First-principles data

r2SCAN run on amorphous B20Co31Fe23Ni26 (remark: a learned potential made the glass) finished: density = 8.04 g/cm^3
r2SCAN run on Sc2Se (space group P-3m1, No. 164) finished: density = 4.12 g/cm^3, ΔE vs. competing phases = 60 meV/atom, crystal binding energy relative to isolated atoms = 4.69 eV per atom, density of states at the Fermi level = 0.74 per eV per atom
r2SCAN run on BaMo6S8 (space group R-3) finished: density = 5.34 g/cm^3, ΔE vs. competing phases = -7 meV/atom, crystal binding energy relative to isolated atoms = 5.03 eV per atom, density of states at the Fermi level = 0.22 per eV per atom
r2SCAN run on amorphous Fe71Ta20C9 (remark: a learned potential made the glass) finished: density = 10.182 g/cm^3, average coordination number Z = 12.085, average nearest-neighbor bond length = 2.618 Å, formation energy = 0.152 eV per atom
r2SCAN+rVV10 run on amorphous Si0.69Al0.31OxNy (N/(N+O) = 0.65) (remark: a learned potential made the glass) finished: density = 2.99 g/cm^3
r2SCAN run on SrTiO (space group P-1, No. 2) finished: density = 4.83 g/cm^3, ΔE vs. competing phases = 73 meV/atom, crystal binding energy relative to isolated atoms = 5.04 eV per atom, density of states at the Fermi level = 0.32 per eV per atom
r2SCAN run on Sr2Ni4InSn3 (space group P-4m2, No. 115) finished: density = 7.05 g/cm^3
r2SCAN run on NiVTe2 (space group P-3m1, No. 164) finished: density = 7.13 g/cm^3, ΔE vs. competing phases = 115 meV/atom, crystal binding energy relative to isolated atoms = 3.78 eV per atom, density of states at the Fermi level = 0.50 per eV per atom
r2SCAN run on Ba2LaSbO6 (space group R-3, No. 148) finished: density = 6.49 g/cm^3
r2SCAN+rVV10 run on YAu3P2 (space group Ibam) finished: density = 9.24 g/cm^3, ΔE vs. competing phases = 138 meV/atom, crystal binding energy relative to isolated atoms = 4.34 eV per atom
r2SCAN+U run on Cu5O2(AsO4)2 (space group P-1) finished: density = 5.30 g/cm^3, ΔE vs. competing phases = 8 meV/atom
r2SCAN run on amorphous Hf7Ti38Zr55 (remark: a learned potential made the glass) finished: density = 6.400 g/cm^3, average coordination number Z = 12.044, average nearest-neighbor bond length = 3.082 Å, formation energy = 0.138 eV per atom